DFT results

According to r2SCAN+rVV10, HgCdTe2 in I-42d has a per-axis rms displacement of Hg atoms from equilibrium at 0 K of 0.049 Å, a per-axis rms displacement of Cd atoms from equilibrium at 0 K of 0.050 Å and a per-axis rms displacement of Te atoms from equilibrium at 0 K of 0.043 Å.
According to r2SCAN+U, VTi2O4 in Fdd2, #43 has a per-axis rms displacement of Ti atoms from equilibrium at 0 K of 0.040 Å, a per-axis rms displacement of V atoms from equilibrium at 0 K of 0.038 Å and a per-axis rms displacement of O atoms from equilibrium at 0 K of 0.053 Å.
At the r2SCAN meta-GGA level, Mn2Tb3C6 in P63/m, #176 shows a per-axis rms displacement of Tb atoms from equilibrium at 0 K of 0.032 Å, a per-axis rms displacement of Mn atoms from equilibrium at 0 K of 0.038 Å and a per-axis rms displacement of C atoms from equilibrium at 0 K of 0.057 Å.
At the r2SCAN+U level, strontium manganite in Pm-3m, #221 shows a per-axis rms displacement of Sr atoms from equilibrium at 0 K of 0.037 Å, a per-axis rms displacement of Mn atoms from equilibrium at 0 K of 0.034 Å and a per-axis rms displacement of O atoms from equilibrium at 0 K of 0.059 Å.
At the r2SCAN meta-GGA level, MgZnPtO4 in Imma shows a per-axis rms displacement of Mg atoms from equilibrium at 0 K of 0.048 Å, a per-axis rms displacement of Zn atoms from equilibrium at 0 K of 0.041 Å, a per-axis rms displacement of Pt atoms from equilibrium at 0 K of 0.025 Å and a per-axis rms displacement of O atoms from equilibrium at 0 K of 0.050 Å.
According to r2SCAN meta-GGA, trimanganese carbide in Pnma, #62 has a per-axis rms displacement of Mn atoms from equilibrium at 0 K of 0.041 Å and a per-axis rms displacement of C atoms from equilibrium at 0 K of 0.062 Å.
At the r2SCAN+rVV10 level, HfCs2S3 in Cmcm, #63 shows a per-axis rms displacement of Cs atoms from equilibrium at 0 K of 0.051 Å, a per-axis rms displacement of Hf atoms from equilibrium at 0 K of 0.035 Å and a per-axis rms displacement of S atoms from equilibrium at 0 K of 0.061 Å.
At the r2SCAN+U level, HP-vanadyl pyrophosphate shows a per-axis rms displacement of V atoms from equilibrium at 0 K of 0.037 Å, a per-axis rms displacement of P atoms from equilibrium at 0 K of 0.038 Å and a per-axis rms displacement of O atoms from equilibrium at 0 K of 0.057 Å.
According to r2SCAN+rVV10, AuIn5Se8 in F-43m has a per-axis rms displacement of Au atoms from equilibrium at 0 K of 0.051 Å, a per-axis rms displacement of In atoms from equilibrium at 0 K of 0.045 Å and a per-axis rms displacement of Se atoms from equilibrium at 0 K of 0.044 Å.
At the r2SCAN+U level, CrLi2Cl4 in C2/c, #15 shows a per-axis rms displacement of Li atoms from equilibrium at 0 K of 0.103 Å, a per-axis rms displacement of Cr atoms from equilibrium at 0 K of 0.053 Å and a per-axis rms displacement of Cl atoms from equilibrium at 0 K of 0.061 Å.
According to r2SCAN meta-GGA, ZrCa2S4 in Pbam, #55 has a per-axis rms displacement of Ca atoms from equilibrium at 0 K of 0.055 Å, a per-axis rms displacement of Zr atoms from equilibrium at 0 K of 0.043 Å and a per-axis rms displacement of S atoms from equilibrium at 0 K of 0.052 Å.
At the r2SCAN+rVV10 level, HoNaSe2 in R-3m, #166 shows a per-axis rms displacement of Na atoms from equilibrium at 0 K of 0.072 Å, a per-axis rms displacement of Ho atoms from equilibrium at 0 K of 0.035 Å and a per-axis rms displacement of Se atoms from equilibrium at 0 K of 0.042 Å.
At the r2SCAN+rVV10 level, Ga2BaSe4 in Cccm, #66 shows a per-axis rms displacement of Ba atoms from equilibrium at 0 K of 0.043 Å, a per-axis rms displacement of Ga atoms from equilibrium at 0 K of 0.045 Å and a per-axis rms displacement of Se atoms from equilibrium at 0 K of 0.045 Å.
According to r2SCAN+U, FeMg2SbO6 in R3, #146 has a per-axis rms displacement of Mg atoms from equilibrium at 0 K of 0.049 Å, a per-axis rms displacement of Fe atoms from equilibrium at 0 K of 0.038 Å, a per-axis rms displacement of Sb atoms from equilibrium at 0 K of 0.028 Å and a per-axis rms displacement of O atoms from equilibrium at 0 K of 0.052 Å.
According to r2SCAN meta-GGA, Ni9Mg2Y in R-3m, #166 has a per-axis rms displacement of Y atoms from equilibrium at 0 K of 0.039 Å, a per-axis rms displacement of Mg atoms from equilibrium at 0 K of 0.056 Å and a per-axis rms displacement of Ni atoms from equilibrium at 0 K of 0.041 Å.
According to r2SCAN meta-GGA, SnCuBiS4 in Imma, #74 has a per-axis rms displacement of Bi atoms from equilibrium at 0 K of 0.037 Å, a per-axis rms displacement of Cu atoms from equilibrium at 0 K of 0.056 Å, a per-axis rms displacement of Sn atoms from equilibrium at 0 K of 0.040 Å and a per-axis rms displacement of S atoms from equilibrium at 0 K of 0.053 Å.